First-principles data

We ran HSE on Ra2LaPaO6 (C2/m) and found that its calculated band gap is 5.20 eV. When CH3EuO7S (P41) is calculated with r2SCAN+rVV10, the calculated band gap is 0.44 eV. We ran GGA-PBEsol on EuOH (R-3m) (-1.5% biaxial strain in the (0001) plane) and found that its calculated band gap is 0.00 eV. We ran HSE on Ba6Ti5OS15 (C2221) and found that its calculated band gap is 1.50 eV. When NbCo5 (F-43m) is calculated with HSE, the calculated band gap is 0.00 eV. When YbFe2 (P63/mmc) is calculated with r²SCAN, the calculated band gap is 0.00 eV. We ran r²SCAN on KOsTeO6 (P312) and found that its calculated band gap is 0.84 eV. When Ca3Y2Sb3O14 (C2/m) is calculated with HSE, the calculated band gap is 0.00 eV.